Task: estimate the r2SCAN+rVV10 result for S$_{2}$Te$_{7}$ (C2).
Answer: unit-cell volume (Z = 2) 585.2 Å³